Calculated properties

Calculations on the (210) surface plane of Ge3SiTe4 (No. 31) with the study of adsorption in HSE06 (starting from r2SCAN+rVV10's structures) yield an adsorption energy of O by HSE06 of -0.41 eV, an adsorption energy of S by HSE06 of -0.42 eV and an adsorption energy of O less that of S by HSE06 of 0.01 eV.